First-principles data

| Compound | Symmetry | Case | Method | Remark | Result | expt. |
|---|---|---|---|---|---|---|
| monoclinic CoSn2 | C2/m | - | r2SCAN meta-GGA | - | wavelength at the reflectance minimum 460 nm; R_min at the reflectivity dip 51 % | - |
| GaAlP2 | R3m | Si on Al's site | HSE06 hybrid DFT | - | charge-state transition level (1+/0) referenced to the VBM 2.21 eV; charge-state transition level (1+/0) under the CBM 0.05 eV | - |
| monoclinic KTl3In2Cl6 | C2/m | - | r2SCAN+rVV10 | - | electron band mass 0.42 m_0 | - |
| tetragonal Y2Pt4Ge3Si | P-4m2 | - | r2SCAN meta-GGA | - | CIELAB lightness 73; CIELAB a* (+ red, − green) 2; CIELAB b* 9; C* value in CIELAB color space 9 | - |
| monoclinic Zn5Ga6 | C2/m | - | r2SCAN meta-GGA | - | bandwidth of hyperbolic dispersion 0.00 eV; mean ε2 over 800–2500 nm (interband only, no Drude term) 72 | - |
| RuGa/AlGaN2 (0001) metal-semiconductor junction | - | - | r2SCAN with HSE06 band edges | this method failed its lab check | barrier height ΦBn 1.86 eV; barrier height ΦBp 2.33 eV | - |
| Sr2MgSb2 | Cmc21 | - | r2SCAN+rVV10 | - | maximum phonon frequency 275 cm^-1; highest zone-centre LO frequency 272 cm^-1; phonon band center 124 cm^-1; ΘD from the first moment of the phonon DOS 238 K; widest gap in the phonon density of states 27 cm^-1; zero-point energy (ZPE) 23.1 meV/atom | - |
| amorphous 57.4B2O3-36.1SiO2-6.6Na2O (mol%) | - | - | r2SCAN+rVV10 | a learned potential made the glass | vibrational specific heat (harmonic, T = 100 K) 0.333 J g⁻¹ K⁻¹; vibrational specific heat (harmonic, T = 150 K) 0.484 J g⁻¹ K⁻¹; vibrational specific heat (harmonic, T = 200 K) 0.620 J g⁻¹ K⁻¹; vibrational specific heat (harmonic, T = 250 K) 0.740 J g⁻¹ K⁻¹; vibrational specific heat (harmonic, T = 300 K) 0.846 J g⁻¹ K⁻¹; vibrational specific heat (harmonic, T = 400 K) 1.02 J g⁻¹ K⁻¹ | - |
| CeMoBO6 | P21/c | - | r2SCAN+U | - | C46 -0.8 GPa | - |
| monoclinic Y5ScN6 | C2/m | 600 K | r2SCAN meta-GGA | - | phononic part of the thermal conductivity 3.8 W/(m K); isotopically pure lattice thermal conductivity 3.8 W/(m K); polycrystalline lattice thermal conductivity (100 nm grain size) 3.1 W/(m K); lattice thermal diffusivity 1.4 mm²/s; volumetric heat capacity at constant volume 2.78 MJ/(m³ K); heat-capacity-weighted anharmonic linewidth-to-frequency ratio in percent 7.2 | - |
| Cu2MgTiO4 | C2/m | - | a learned potential, harmonic, on a structure that the potential relaxed and DFT didn't | - | lowest zone-center optical phonon frequency (MLIP, imaginary shown as negative) 92 cm^-1; maximum phonon frequency at Γ from a machine-learned interatomic potential (no NAC) 747 cm^-1; phonon ω_min over cell-doubling q (ML potential, < 0 if imaginary) -41 cm^-1; wavenumber of the largest imaginary mode from a machine-learned force field (written as negative, 0 if absent) -41 cm^-1; upper limit of the phonon spectrum predicted by an ML potential 810 cm^-1 | - |
| trigonal GeSi3O8 | P3221 | point defect Al_Si, Wyck. 6c, x/a = 0.23, y/b = 0.5, z/c = 0.68 | r2SCAN with HSE06 band edges | further charges may be stable | ZPL energy for electron capture by the 0 charge state 4.54 eV; relaxation energy E_rel (electron capture, initial charge 0) 1.41 eV; ⟨ħω⟩ (e⁻ capture, initial q = 0) 87 meV; Huang–Rhys factor (lower bound) for electron capture in the 0 charge state 16.1; classical barrier for nonradiative electron capture in the 0 charge state 1.75 eV; emission peak energy for radiative electron capture in charge state 0 3.13 eV | - |
| monoclinic Cs2Rb3InBr6 | C2/m | - | r2SCAN+rVV10 | - | mean Bader charge on cesium atoms 0.83 e; mean Bader charge on rubidium atoms 0.84 e; mean Bader charge on indium atoms 0.72 e; mean Bader charge on bromine atoms -0.82 e | - |
| HfNbMnFe | P4mm | - | r2SCAN meta-GGA | - | Fermi-level DOS projected onto Hf 5d orbitals (per eV per Hf atom) 0.18; Fermi-level DOS projected onto Nb 4d orbitals (per eV per Nb atom) 0.19; Fermi-level DOS projected onto Mn 3d orbitals (per eV per Mn atom) 0.21; Fermi-level DOS projected onto Fe 3d orbitals (per eV per Fe atom) 0.27 | - |
| 1T-HfSe2 | P-3m1 | +1% uniaxial strain along [0001] | TPSSh | - | calculated bandgap 1.03 eV | unstrained HfSe2 (P-3m1): band gap = 1.13 eV |
| monoclinic Sr6P2NBr3 | C2/m | - | r2SCAN+rVV10 | - | formation energy per atom -1.71 eV atom⁻¹ | - |
| hexagonal Ba4Al3Ge5(10-10) | P-6m2 | terminated by half a layer of Ba, with AlGe3 beneath and, on the other side, terminated by half a layer of Ba, with Al2Ge2 beneath | r2SCAN meta-GGA | - | averaged surface energy E_surf 0.78 J m-2; half the trace of the mean surface stress tensor (tensile positive) 0.7 N/m | - |
| Fm-3m CoSi2(110) on Pna21 LiB3O5(100) | - | - | r2SCAN+rVV10 | this method failed a lab check: work of separation | work of separation 0.546 J m-2 | - |
| trigonal La2SiBr2 | P-3m1 | - | HSE06 hybrid DFT | - | calculated bandgap 0.60 eV | - |
| monoclinic CdMn2Br6 | C2/m | - | r2SCAN+U+rVV10 shifted to the HSE06 gap | - | lowest photon energy with direct absorption coefficient α_dir ≥ 1 μm⁻¹ 4.68 eV; calculated absorption edge offset above Eg 0.65 eV; lowest photon energy with direct absorption coefficient α_dir ≥ 10 μm⁻¹ 5.21 eV; absorption coefficient at 589 nm from direct transitions 0.00 per μm; η_max of an ideal 0.5 μm thick solar cell (direct transitions only) 0.0 % | - |
| monoclinic Sc6Pt4AlGa | C2/m | - | MACE-MPA-0 (machine-learned potential) | - | average volume per atom 19.1 Å³ per atom | - |
| cubic TiIrCuGa | F-43m | - | r2SCAN meta-GGA | - | formation energy per atom -0.56 eV atom⁻¹ | - |
| fluorite-type CoSi2 | - | point defect Sb_Co, 1 in every 8 substituted | DFT-LDA | doubtful: it includes the strain energy of another functional's geometry | substitution energy 4.54 eV | - |
| amorphous Al2O3 covered by crystalline W3Ca, interfacial oxygen 4.5 nm⁻² | - | - | r2SCAN meta-GGA | a learned potential made the glass | Φm of the separated electrode 3.220 eV; unrelaxed work of separation 3.207 J m-2 | - |
| rhombohedral NaBi2USe6 | R3 | - | r2SCAN+rVV10 | - | magnetic moment per atom 0.10 μB/atom | - |
| orthorhombic Dy2ReC2 | Pnma | - | r2SCAN meta-GGA | - | n(Dy 5d) per atom summed over filled states 2.0; n(Re 5d) per atom summed over filled states 5.7; normalized first moment of the occupied Re 5d projected density of states about EF -3.29 eV; n(C 2p) per atom summed over filled states 3.3; normalized first moment of the occupied C 2p projected density of states about EF -3.43 eV | - |
| hexagonal MgIn2S4 | P63mc | -1% [1-100] uniaxial strain | r2SCAN+D3(BJ) | - | average transverse strain 0.387 % | - |
| rhombohedral Fe2Co4AlSi | R-3m | - | r2SCAN meta-GGA | - | bulk elastic modulus 219 GPa | - |
| tetragonal Ti2CrRu | P4/mmm | - | r2SCAN meta-GGA | - | imaginary dielectric function ε2 (interband only) at 3 eV 27; imaginary dielectric function ε2 (interband only) at 5 eV 12 | - |
| monoclinic Hf2Ti3Ge4(010) | P21/c | 6.8 Å thick film | HISS | doubtful: it includes the strain energy of another functional's geometry | surface energy 2.30 J m-2 | - |
| monoclinic Sc4O4SeS2 | Pc | - | r2SCAN meta-GGA | - | bulk elastic modulus 110 GPa | - |
| rhombohedral Y2N | R-3m | - | DFT (PBEsol) | - | lowest ω_opt(Γ) (< 0 if imaginary) 138.9 cm^-1; phonon-limited basal-plane resistivity at room temperature 29.61 μΩ cm; phonon-limited resistivity along the c axis at room temperature 99.48 μΩ cm; EPC constant λ 0.386; electron mean free path λ (300 K) 4.358 nm | - |